DFT results

At the r²SCAN with spin-orbit coupling level, In₂GeS (P-4m2, tetragonal) shows an inversion energy by r2SCAN (negative if inverted) of 0.15 eV.